Simulation summary

| compound | symmetry | method | result |
|---|---|---|---|
| SrP$_2$O$_6$ | P2$_1$/c | r²SCAN | Bader partial charge averaged over Sr sites 1.74 e; Bader partial charge averaged over P sites 3.86 e; Bader partial charge averaged over O sites -1.58 e |
| ZrNiPtZn | F-43m | r²SCAN | Bader partial charge averaged over Zr sites 1.74 e; Bader partial charge averaged over Ni sites -0.44 e; Bader partial charge averaged over Pt sites -1.55 e; Bader partial charge averaged over Zn sites 0.26 e |
| La$_2$NiGe | Pnma | r²SCAN | Bader partial charge averaged over La sites 1.26 e; Bader partial charge averaged over Ni sites -0.86 e; Bader partial charge averaged over Ge sites -1.65 e |
| Gd2S3 | Pnma | r²SCAN | Bader partial charge averaged over Gd sites 1.93 e; Bader partial charge averaged over S sites -1.29 e |
| CaUO2(SeO3)2 | P-1 | r²SCAN | Bader partial charge averaged over Ca sites 1.67 e; Bader partial charge averaged over U sites 3.08 e; Bader partial charge averaged over Se sites 2.09 e; Bader partial charge averaged over O sites -1.12 e |
| Y$_3$Ni$_4$B$_4$C$_3$ | I4/mmm | r²SCAN | Bader partial charge averaged over Y sites 1.87 e; Bader partial charge averaged over Ni sites -0.14 e; Bader partial charge averaged over B sites 0.49 e; Bader partial charge averaged over C sites -2.33 e |
| Mg$_2$PdGa | P2$_1$/m | r²SCAN | Bader partial charge averaged over Mg sites 1.53 e; Bader partial charge averaged over Pd sites -2.10 e; Bader partial charge averaged over Ga sites -0.96 e |
| YAu | Cmcm | r²SCAN | Bader partial charge averaged over Y sites 1.74 e; Bader partial charge averaged over Au sites -1.74 e |